Simulation summary

compound  symmetry  system  method  remark  result
m-zirconia  -  N incorporated on the O sublattice, Wyckoff 4e, fractional coordinates (0.43, 0.17, 0.66), defect formation energy minimized over allowed chemical potentials  r2SCAN with HSE06 band edges  further charges may be stable  formation energy E_f of the defect with charge +3 for a Fermi level at the top of the valence band -2.66 eV; formation energy E_f of the defect with charge +2 for a Fermi level at the top of the valence band -1.14 eV; formation energy E_f of the defect with charge +1 for a Fermi level at the top of the valence band 0.53 eV; formation energy E_f of the defect with charge 0 for a Fermi level at the top of the valence band 2.24 eV; formation energy E_f of the defect with charge -1 for a Fermi level at the top of the valence band 4.29 eV
Ba2ZnN2  I4/mmm, tetragonal  Zn-on-N antisite defect, defect formation energy minimized over growth conditions  r2SCAN with HSE06 band edges  further charges may be stable  formation energy E_f of the defect with charge -2 for a Fermi level at the top of the valence band 5.43 eV; formation energy E_f of the defect with charge -3 for a Fermi level at the top of the valence band 7.08 eV
tetragonal arsenic pentoxide  -  Mo incorporated on the As sublattice, lattice site 4a (0.1 0.1 0), host decomposition products as atomic reservoirs  r2SCAN with HSE06 band edges  -  formation energy E_f of the defect with charge +1 for a Fermi level at the top of the valence band -1.63 eV; formation energy E_f of the defect with charge 0 for a Fermi level at the top of the valence band 1.03 eV; formation energy E_f of the defect with charge -1 for a Fermi level at the top of the valence band 4.77 eV
Sr3MoO6  P21/c, monoclinic  La incorporated on the Sr sublattice, Wyckoff 2a (0, 0, 0), at the chemical potential limit that most favors the defect  r2SCAN with HSE06 band edges  further charges may be stable; Its formation energy is below zero at every Fermi level, so either the crystal takes up this defect in bulk, or a competing phase that would limit it isn't listed  formation energy E_f of the defect with charge +1 for a Fermi level at the top of the valence band -2.98 eV
LiBeP  P4/nmm, tetragonal  C incorporated on the P sublattice, defect formation energy minimized over growth conditions  r2SCAN with HSE06 band edges  -  formation energy E_f of the defect with charge 0 for a Fermi level at the top of the valence band 2.46 eV; formation energy E_f of the defect with charge -1 for a Fermi level at the top of the valence band 2.49 eV
α-quartz-type boron arsenate  -  As self-interstitial, defect formation energy minimized over growth conditions  r2SCAN with HSE06 band edges  further charges may be stable  formation energy E_f of the defect with charge +3 for a Fermi level at the top of the valence band -3.21 eV; formation energy E_f of the defect with charge +2 for a Fermi level at the top of the valence band -0.60 eV; formation energy E_f of the defect with charge +1 for a Fermi level at the top of the valence band 2.10 eV; formation energy E_f of the defect with charge 0 for a Fermi level at the top of the valence band 5.51 eV; formation energy E_f of the defect with charge -1 for a Fermi level at the top of the valence band 8.92 eV
norsethite barium magnesium carbonate  R-3c, rhombohedral  H interstitial, defect formation energy minimized over growth conditions  r2SCAN with HSE06 band edges  further charges may be stable  formation energy E_f of the defect with charge +1 for a Fermi level at the top of the valence band -1.53 eV; formation energy E_f of the defect with charge -1 for a Fermi level at the top of the valence band 4.86 eV
SiSe2 (silicon diselenide)  P21/c, monoclinic  missing Si atom, Wyckoff 4e, fractional coordinates (0.16, 0.15, 0.28), defect formation energy minimized over allowed chemical potentials  r2SCAN+rVV10 with HSE06 band edges  further charges may be stable  formation energy E_f of the defect with charge 0 for a Fermi level at the top of the valence band 0.96 eV; formation energy E_f of the defect with charge -1 for a Fermi level at the top of the valence band 3.14 eV; formation energy E_f of the defect with charge -2 for a Fermi level at the top of the valence band 5.33 eV; formation energy E_f of the defect with charge -3 for a Fermi level at the top of the valence band 8.72 eV; formation energy E_f of the defect with charge -4 for a Fermi level at the top of the valence band 12.17 eV
MgCd2Te3  Cc, monoclinic  N incorporated on the Te sublattice, Wyckoff 4a (0.38, 0.42, 0.13), at the chemical potential limit that most favors the defect  r2SCAN+rVV10 with HSE06 band edges  -  formation energy E_f of the defect with charge +1 for a Fermi level at the top of the valence band 3.31 eV; formation energy E_f of the defect with charge 0 for a Fermi level at the top of the valence band 3.11 eV; formation energy E_f of the defect with charge -1 for a Fermi level at the top of the valence band 3.20 eV
CaTe2  Pa-3  As on Te's site, in the growth that favours it most  r2SCAN+rVV10 with HSE06 band edges  -  formation energy E_f of the defect with charge +3 for a Fermi level at the top of the valence band 0.80 eV; formation energy E_f of the defect with charge +2 for a Fermi level at the top of the valence band 1.21 eV; formation energy E_f of the defect with charge +1 for a Fermi level at the top of the valence band 0.97 eV; formation energy E_f of the defect with charge 0 for a Fermi level at the top of the valence band 1.86 eV; formation energy E_f of the defect with charge -1 for a Fermi level at the top of the valence band 2.88 eV
Zr3Sn2Se8  C2/m, monoclinic  Se-on-Sn antisite defect, defect formation energy minimized over growth conditions  r2SCAN+rVV10 with HSE06 band edges  further charges may be stable  formation energy E_f of the defect with charge +2 for a Fermi level at the top of the valence band 1.82 eV; formation energy E_f of the defect with charge +1 for a Fermi level at the top of the valence band 1.54 eV; formation energy E_f of the defect with charge 0 for a Fermi level at the top of the valence band 1.18 eV
Sr3AlAs3  Cmce, orthorhombic  H interstitial, defect formation energy minimized over growth conditions  r2SCAN+rVV10 with HSE06 band edges  -  formation energy E_f of the defect with charge +1 for a Fermi level at the top of the valence band 0.41 eV; formation energy E_f of the defect with charge -1 for a Fermi level at the top of the valence band 2.47 eV
Ge(SeO3)2  Pa-3, cubic  O self-interstitial, defect formation energy minimized over growth conditions  r2SCAN with HSE06 band edges  -  formation energy E_f of the defect with charge +1 for a Fermi level at the top of the valence band 1.66 eV; formation energy E_f of the defect with charge 0 for a Fermi level at the top of the valence band 3.11 eV; formation energy E_f of the defect with charge -1 for a Fermi level at the top of the valence band 6.82 eV; formation energy E_f of the defect with charge -2 for a Fermi level at the top of the valence band 10.30 eV
Cu2CdSiTeSe3  Cm, monoclinic  Cr incorporated on the Cu sublattice, defect formation energy minimized over growth conditions  r2SCAN with HSE06 band edges  -  formation energy E_f of the defect with charge +1 for a Fermi level at the top of the valence band 0.77 eV; formation energy E_f of the defect with charge 0 for a Fermi level at the top of the valence band 1.54 eV
ordered Cd0.5Zn0.5Se  Cm, monoclinic  Cd self-interstitial, defect formation energy minimized over growth conditions  r2SCAN+rVV10 with HSE06 band edges  further charges may be stable  formation energy E_f of the defect with charge +2 for a Fermi level at the top of the valence band -0.55 eV; formation energy E_f of the defect with charge 0 for a Fermi level at the top of the valence band 2.97 eV
Al11O15N  P1, triclinic  missing O atom, Wyckoff 1a (0.5, 1.0, 0.25), at the chemical potential limit that most favors the defect  r2SCAN with HSE06 band edges  further charges may be stable  formation energy E_f of the defect with charge +2 for a Fermi level at the top of the valence band -4.06 eV; formation energy E_f of the defect with charge +1 for a Fermi level at the top of the valence band -1.58 eV; formation energy E_f of the defect with charge 0 for a Fermi level at the top of the valence band 1.49 eV